First-principles data

Crystal  Symmetry  Functional  Result
trigonal potassium plutonium titanium oxide KPuTiO6  P-31c, no. 163  r2SCAN+U  hull distance 134 meV per atom; calculated density 4.91 g/cc
cubic strontium technetium hydride Sr2TcH6  Fm-3m, no. 225  r2SCAN  hull distance 0.0 meV per atom; cohesive energy per atom 3.16 eV atom⁻¹; calculated density 4.08 g/cc